formula; space group; functional; remark; result
Sm2FeGe4; Amm2; GGA-PBEsol; "4f moments left out; the magnetic order is undecided"; net magnetic moment 0.00 μB per formula unit
CaSiZn; I4_1md, tetragonal; r²SCAN; -; total magnetization per formula unit 0.00 μ_B
L12 Ni3Fe; Pm-3m; WC; -; net moment 4.78 μB/formula unit
Au4Be3; R-3m; r²SCAN; -; total spin moment 0.00 μB per formula unit
O4TiW; P2_1/c, monoclinic; HSEsol; -; total magnetization per formula unit 0.00 μ_B
Sc4Pd2In5; P2/m; r²SCAN; -; total spin moment per formula unit 0.00 μB
La7As5Te; Cmcm; r2SCAN+rVV10; -; magnetic moment per formula unit 0.86 μB
BaLiMg11; C2/m, monoclinic; r2SCAN+rVV10; -; net moment per formula unit 0.00 μB
K2O3Th; C2/c, monoclinic; r²SCAN; -; magnetic moment per formula unit 0.00 μB
AsNdO4; I4_1/amd, tetragonal; r²SCAN; 4f moments left out; total magnetic moment 0.00 μB per formula unit
RhZrSbSe5; P-1; r2SCAN+rVV10; -; total magnetization per formula unit 0.00 μ_B
Co6Fe; C2/m, monoclinic; r²SCAN; -; total spin moment 14.33 μB/formula unit
AsO2Tl; C2/c, monoclinic; HSE06+D3; -; total spin moment 0.00 μB per formula unit
Ge2Pd5Sn; I4/mcm, tetragonal; GGA-PBEsol; -; net magnetic moment 0.00 μB/formula unit
BCa2N5; Pmmm, orthorhombic; r²SCAN; -; total moment μ_tot 0.00 μB per formula unit
α-MnMoO4; -; r2SCANh; in its own antiferromagnetic order; total magnetic moment 0.00 μB per formula unit
SrMgTe2; P21/c; r2SCAN+rVV10; -; net magnetic moment 0.00 μB/formula unit
O7P2Ti; P2_1/c, monoclinic; r2SCAN+rVV10; -; net moment 0.00 μB/formula unit
LuSiB3O8; P21/c; r²SCAN; -; net moment 0.00 μB/formula unit
CsMn2P2; I4/mmm, tetragonal; r²SCAN; -; net magnetic moment 0.00 μB/formula unit
La3S6Y; C2/m, monoclinic; r²SCAN; -; net magnetic moment 0.00 μB/formula unit
BaCoO6PbU; I-4m2, tetragonal; r²SCAN; another spin order may be lower; total magnetization per formula unit 3.01 μ_B
InPd6Sr12; Im-3, cubic; r²SCAN; -; magnetic moment per formula unit 2.71 μB
K2U2PuSe6; C2/m; r2SCAN+rVV10; -; net moment 0.00 μB/formula unit